Computed values

According to r2SCAN, Au3CuLa (space group Cmcm) has a bare plasma frequency ω_pl of 4.29 eV, a root-mean-square Fermi velocity of 6.33 ×10⁵ m/s, a resistivity–mean free path product (ρλ) of 17.7 ×10⁻¹⁶ Ω m², a smallest principal plasma frequency of 4.15 eV, a plasma frequency along the direction where it is highest of 4.52 eV and a ρλ product along the best axis of 16.9 ×10⁻¹⁶ Ω m². According to r2SCAN, Sc3RhIn3Sn2 (space group P-62m) has a bare plasma frequency ω_pl of 2.87 eV, a root-mean-square Fermi velocity of 4.55 ×10⁵ m/s, a resistivity–mean free path product (ρλ) of 27.9 ×10⁻¹⁶ Ω m², a smallest principal plasma frequency of 2.81 eV, a plasma frequency along the direction where it is highest of 2.90 eV and a ρλ product along the best axis of 26.1 ×10⁻¹⁶ Ω m². According to r2SCAN, TiNi15Sn4 (space group P4/mmm) has a bare plasma frequency ω_pl of 1.92 eV, a root-mean-square Fermi velocity of 1.83 ×10⁵ m/s, a resistivity–mean free path product (ρλ) of 29.2 ×10⁻¹⁶ Ω m², a smallest principal plasma frequency of 1.55 eV, a plasma frequency along the direction where it is highest of 2.08 eV and a ρλ product along the best axis of 25.7 ×10⁻¹⁶ Ω m². According to r2SCAN, Al2Pd3Zr3 (space group P6_3/mcm) has a bare plasma frequency ω_pl of 2.77 eV, a root-mean-square Fermi velocity of 2.70 ×10⁵ m/s, a resistivity–mean free path product (ρλ) of 18.8 ×10⁻¹⁶ Ω m², a smallest principal plasma frequency of 2.25 eV, a plasma frequency along the direction where it is highest of 3.60 eV and a ρλ product along the best axis of 12.8 ×10⁻¹⁶ Ω m². At the r2SCAN level, Al13Mg16 (space group Cm) shows a bare plasma frequency ω_pl of 4.11 eV, a root-mean-square Fermi velocity of 6.26 ×10⁵ m/s, a resistivity–mean free path product (ρλ) of 20.3 ×10⁻¹⁶ Ω m², a smallest principal plasma frequency of 3.97 eV, a plasma frequency along the direction where it is highest of 4.24 eV and a ρλ product along the best axis of 19.3 ×10⁻¹⁶ Ω m². According to r2SCAN, AlCuLa3 (space group C2/m) has a bare plasma frequency ω_pl of 2.39 eV, a root-mean-square Fermi velocity of 2.69 ×10⁵ m/s, a resistivity–mean free path product (ρλ) of 25.1 ×10⁻¹⁶ Ω m², a smallest principal plasma frequency of 2.20 eV, a plasma frequency along the direction where it is highest of 2.59 eV and a ρλ product along the best axis of 21.8 ×10⁻¹⁶ Ω m². At the r2SCAN level, V4EuCs2O12 (space group P4/mmm) shows a bare plasma frequency ω_pl of 0.50 eV, a root-mean-square Fermi velocity of 0.59 ×10⁵ m/s, a resistivity–mean free path product (ρλ) of 150 ×10⁻¹⁶ Ω m², a smallest principal plasma frequency of 0.49 eV, a plasma frequency along the direction where it is highest of 0.54 eV and a ρλ product along the best axis of 105 ×10⁻¹⁶ Ω m². According to r2SCAN, AlPdBaSi2 (space group I-4m2) has a bare plasma frequency ω_pl of 4.13 eV, a root-mean-square Fermi velocity of 6.93 ×10⁵ m/s, a resistivity–mean free path product (ρλ) of 20.9 ×10⁻¹⁶ Ω m², a smallest principal plasma frequency of 3.10 eV, a plasma frequency along the direction where it is highest of 4.55 eV and a ρλ product along the best axis of 18.1 ×10⁻¹⁶ Ω m². According to r2SCAN, AlAg2PdY4 (space group R-3m) has a bare plasma frequency ω_pl of 3.86 eV, a root-mean-square Fermi velocity of 4.58 ×10⁵ m/s, a resistivity–mean free path product (ρλ) of 15.7 ×10⁻¹⁶ Ω m², a smallest principal plasma frequency of 3.54 eV, a plasma frequency along the direction where it is highest of 4.02 eV and a ρλ product along the best axis of 14.7 ×10⁻¹⁶ Ω m². At the r2SCAN+rVV10 level, InHF (space group C2/m) shows a bare plasma frequency ω_pl of 2.15 eV, a root-mean-square Fermi velocity of 6.56 ×10⁵ m/s, a resistivity–mean free path product (ρλ) of 78.6 ×10⁻¹⁶ Ω m², a smallest principal plasma frequency of 1.08 eV, a plasma frequency along the direction where it is highest of 3.26 eV and a ρλ product along the best axis of 41.1 ×10⁻¹⁶ Ω m². At the r2SCAN level, Ag3O4 (space group P2_1/c) shows a bare plasma frequency ω_pl of 1.78 eV, a root-mean-square Fermi velocity of 2.10 ×10⁵ m/s, a resistivity–mean free path product (ρλ) of 35.5 ×10⁻¹⁶ Ω m², a smallest principal plasma frequency of 1.50 eV, a plasma frequency along the direction where it is highest of 2.01 eV and a ρλ product along the best axis of 29.8 ×10⁻¹⁶ Ω m². According to r2SCAN, Mo3Ta (space group P2_1/m) has a bare plasma frequency ω_pl of 6.25 eV, a root-mean-square Fermi velocity of 7.73 ×10⁵ m/s, a resistivity–mean free path product (ρλ) of 10.3 ×10⁻¹⁶ Ω m², a smallest principal plasma frequency of 5.95 eV, a plasma frequency along the direction where it is highest of 6.40 eV and a ρλ product along the best axis of 9.62 ×10⁻¹⁶ Ω m². According to r2SCAN, AuCu2Sc (space group I4/mmm) has a bare plasma frequency ω_pl of 5.27 eV, a root-mean-square Fermi velocity of 6.65 ×10⁵ m/s, a resistivity–mean free path product (ρλ) of 12.4 ×10⁻¹⁶ Ω m², a smallest principal plasma frequency of 4.03 eV, a plasma frequency along the direction where it is highest of 5.79 eV and a ρλ product along the best axis of 10.3 ×10⁻¹⁶ Ω m². According to r2SCAN+rVV10, Y8PTe4Se3 (space group R-3m) has a bare plasma frequency ω_pl of 2.91 eV, a root-mean-square Fermi velocity of 4.68 ×10⁵ m/s, a resistivity–mean free path product (ρλ) of 29.7 ×10⁻¹⁶ Ω m², a smallest principal plasma frequency of 2.16 eV, a plasma frequency along the direction where it is highest of 3.23 eV and a ρλ product along the best axis of 25.0 ×10⁻¹⁶ Ω m². At the r2SCAN level, Ti2AgS4 (space group C2/m) shows a bare plasma frequency ω_pl of 2.66 eV, a root-mean-square Fermi velocity of 3.06 ×10⁵ m/s, a resistivity–mean free path product (ρλ) of 22.5 ×10⁻¹⁶ Ω m², a smallest principal plasma frequency of 1.47 eV, a plasma frequency along the direction where it is highest of 3.14 eV and a ρλ product along the best axis of 16.6 ×10⁻¹⁶ Ω m². At the r2SCAN level, AlTiSc2N (space group P4/mmm) shows a bare plasma frequency ω_pl of 3.06 eV, a root-mean-square Fermi velocity of 3.44 ×10⁵ m/s, a resistivity–mean free path product (ρλ) of 18.6 ×10⁻¹⁶ Ω m², a smallest principal plasma frequency of 2.96 eV, a plasma frequency along the direction where it is highest of 3.26 eV and a ρλ product along the best axis of 16.0 ×10⁻¹⁶ Ω m². According to r2SCAN, Cu3Pt (space group I4/mmm) has a bare plasma frequency ω_pl of 5.48 eV, a root-mean-square Fermi velocity of 7.10 ×10⁵ m/s, a resistivity–mean free path product (ρλ) of 12.9 ×10⁻¹⁶ Ω m², a smallest principal plasma frequency of 5.26 eV, a plasma frequency along the direction where it is highest of 5.59 eV and a ρλ product along the best axis of 12.5 ×10⁻¹⁶ Ω m². At the r2SCAN level, La5Si3O (space group I4/mcm) shows a bare plasma frequency ω_pl of 1.72 eV, a root-mean-square Fermi velocity of 2.08 ×10⁵ m/s, a resistivity–mean free path product (ρλ) of 39.5 ×10⁻¹⁶ Ω m², a smallest principal plasma frequency of 1.18 eV, a plasma frequency along the direction where it is highest of 1.93 eV and a ρλ product along the best axis of 32.4 ×10⁻¹⁶ Ω m². At the r2SCAN level, Al2WV5 (space group P-4m2) shows a bare plasma frequency ω_pl of 2.91 eV, a root-mean-square Fermi velocity of 2.07 ×10⁵ m/s, a resistivity–mean free path product (ρλ) of 12.9 ×10⁻¹⁶ Ω m², a smallest principal plasma frequency of 2.48 eV, a plasma frequency along the direction where it is highest of 3.11 eV and a ρλ product along the best axis of 11.8 ×10⁻¹⁶ Ω m². At the r2SCAN level, Ba3LaPt2O9 (space group C2/c) shows a bare plasma frequency ω_pl of 0.54 eV, a root-mean-square Fermi velocity of 0.72 ×10⁵ m/s, a resistivity–mean free path product (ρλ) of 137 ×10⁻¹⁶ Ω m², a smallest principal plasma frequency of 0.40 eV, a plasma frequency along the direction where it is highest of 0.68 eV and a ρλ product along the best axis of 93.8 ×10⁻¹⁶ Ω m². According to r2SCAN, Pr2Ni2Sn (space group Immm) has a bare plasma frequency ω_pl of 3.19 eV, a root-mean-square Fermi velocity of 3.67 ×10⁵ m/s, a resistivity–mean free path product (ρλ) of 19.4 ×10⁻¹⁶ Ω m², a smallest principal plasma frequency of 2.96 eV, a plasma frequency along the direction where it is highest of 3.57 eV and a ρλ product along the best axis of 16.6 ×10⁻¹⁶ Ω m². According to r2SCAN, Zr8C2N3 (space group C2/m) has a bare plasma frequency ω_pl of 2.76 eV, a root-mean-square Fermi velocity of 3.05 ×10⁵ m/s, a resistivity–mean free path product (ρλ) of 21.5 ×10⁻¹⁶ Ω m², a smallest principal plasma frequency of 2.56 eV, a plasma frequency along the direction where it is highest of 2.93 eV and a ρλ product along the best axis of 18.9 ×10⁻¹⁶ Ω m². At the r2SCAN level, Ti4C2BiAs (space group P-6m2) shows a bare plasma frequency ω_pl of 3.84 eV, a root-mean-square Fermi velocity of 4.07 ×10⁵ m/s, a resistivity–mean free path product (ρλ) of 14.1 ×10⁻¹⁶ Ω m², a smallest principal plasma frequency of 1.94 eV, a plasma frequency along the direction where it is highest of 4.50 eV and a ρλ product along the best axis of 10.4 ×10⁻¹⁶ Ω m². According to r2SCAN, Au5Ag4Pd (space group P-1) has a bare plasma frequency ω_pl of 7.27 eV, a root-mean-square Fermi velocity of 11.2 ×10⁵ m/s, a resistivity–mean free path product (ρλ) of 10.7 ×10⁻¹⁶ Ω m², a smallest principal plasma frequency of 7.17 eV, a plasma frequency along the direction where it is highest of 7.34 eV and a ρλ product along the best axis of 10.4 ×10⁻¹⁶ Ω m². According to r2SCAN, SnRuU (space group P-62m) has a bare plasma frequency ω_pl of 0.79 eV, a root-mean-square Fermi velocity of 1.04 ×10⁵ m/s, a resistivity–mean free path product (ρλ) of 92.7 ×10⁻¹⁶ Ω m², a smallest principal plasma frequency of 0.74 eV, a plasma frequency along the direction where it is highest of 0.88 eV and a ρλ product along the best axis of 89.1 ×10⁻¹⁶ Ω m². According to r2SCAN, Pd4Sc3Ca (space group R-3m) has a bare plasma frequency ω_pl of 5.32 eV, a root-mean-square Fermi velocity of 6.09 ×10⁵ m/s, a resistivity–mean free path product (ρλ) of 11.0 ×10⁻¹⁶ Ω m², a smallest principal plasma frequency of 4.97 eV, a plasma frequency along the direction where it is highest of 5.49 eV and a ρλ product along the best axis of 10.4 ×10⁻¹⁶ Ω m². At the r2SCAN level, Pt7CaSr2B2 (space group R-3m) shows a bare plasma frequency ω_pl of 3.08 eV, a root-mean-square Fermi velocity of 5.92 ×10⁵ m/s, a resistivity–mean free path product (ρλ) of 32.9 ×10⁻¹⁶ Ω m², a smallest principal plasma frequency of 2.39 eV, a plasma frequency along the direction where it is highest of 4.13 eV and a ρλ product along the best axis of 20.0 ×10⁻¹⁶ Ω m². According to r2SCAN, In4PtY (space group Cmcm) has a bare plasma frequency ω_pl of 4.08 eV, a root-mean-square Fermi velocity of 8.07 ×10⁵ m/s, a resistivity–mean free path product (ρλ) of 25.0 ×10⁻¹⁶ Ω m², a smallest principal plasma frequency of 3.09 eV, a plasma frequency along the direction where it is highest of 5.02 eV and a ρλ product along the best axis of 16.7 ×10⁻¹⁶ Ω m². At the r2SCAN level, Sc3Y (space group Cmcm) shows a bare plasma frequency ω_pl of 2.55 eV, a root-mean-square Fermi velocity of 2.77 ×10⁵ m/s, a resistivity–mean free path product (ρλ) of 22.2 ×10⁻¹⁶ Ω m², a smallest principal plasma frequency of 2.05 eV, a plasma frequency along the direction where it is highest of 3.32 eV and a ρλ product along the best axis of 13.7 ×10⁻¹⁶ Ω m². According to r2SCAN, PtIr3Sr2Si4 (space group P-4m2) has a bare plasma frequency ω_pl of 3.83 eV, a root-mean-square Fermi velocity of 4.33 ×10⁵ m/s, a resistivity–mean free path product (ρλ) of 16.4 ×10⁻¹⁶ Ω m², a smallest principal plasma frequency of 2.11 eV, a plasma frequency along the direction where it is highest of 4.45 eV and a ρλ product along the best axis of 12.6 ×10⁻¹⁶ Ω m². At the r2SCAN level, ZnGaAl (space group C2/m) shows a bare plasma frequency ω_pl of 9.44 eV, a root-mean-square Fermi velocity of 13.2 ×10⁵ m/s, a resistivity–mean free path product (ρλ) of 7.78 ×10⁻¹⁶ Ω m², a smallest principal plasma frequency of 8.56 eV, a plasma frequency along the direction where it is highest of 10.81 eV and a ρλ product along the best axis of 6.18 ×10⁻¹⁶ Ω m². According to r2SCAN, Al2Ni4Zr3 (space group C2/m) has a bare plasma frequency ω_pl of 3.18 eV, a root-mean-square Fermi velocity of 2.88 ×10⁵ m/s, a resistivity–mean free path product (ρλ) of 15.4 ×10⁻¹⁶ Ω m², a smallest principal plasma frequency of 2.46 eV, a plasma frequency along the direction where it is highest of 3.98 eV and a ρλ product along the best axis of 10.5 ×10⁻¹⁶ Ω m².